Calculated properties

Crystal, Space group, Theory, Result
monoclinic Zr2Hf4C5N, No. 8, PET-OMat-S (machine-learned potential), unit cell volume (Z = 2) 301.7 Å³
trigonal Al3BAs3Sb, No. 156, AM05, cell volume V (Z = 1) 176.7 Å³
trigonal ordered Zn0.75Cd0.25At2, No. 164, PET-MAD-S 1.6+D3(BJ) (machine-learned potential), unit cell volume (12 atoms) 412.7 Å³
cubic PtMo3, No. 221, MACE-MPA-0 (machine-learned potential), volume of the conventional unit cell 62.66 Å³; number of atoms in the cell 4
antifluorite K2O, Fm-3m, PBEsol, cell volume 255.7 Å³; number of atoms in the cell 12; volume per atom 21.31 Å³
rhombohedral thallium arsenic selenide (Tl3AsSe3), No. 160, PBE0, "volume of the unit cell (hexagonal axes, 21 atoms) 645.8 Å³"
cubic Ir4Ca3Ge4, No. 217, r2SCAN, cell volume V 436.0 Å³; number of formula units Z 2; volume per atom 19.82 Å³
Heusler MnPd2Sb, -, r2SCAN, unit cell volume (16 atoms) 267.8 Å³